First-principles data

compound, symmetry, theory, vibrational free energy at 50 K [meV atom⁻¹], vibrational free energy at 100 K [meV atom⁻¹], vibrational free energy at 200 K [meV atom⁻¹], vibrational free energy at 298 K [meV atom⁻¹], vibrational free energy at 600 K [meV atom⁻¹], vibrational free energy at 1000 K [meV atom⁻¹]
LiCuO, I4/mmm, r²SCAN, 64, 62, 52, 34, -56, -231